We ran DFT-PBEsol on cubic hafnium monosilicide in Fm-3m and found that its unit cell volume (8 atoms) is 148.7 Å³. When trigonal HfTaNbN3 in P3m1 is calculated with DFT-PBEsol, the cell volume V is 64.56 Å³ and the number of formula units Z is 1.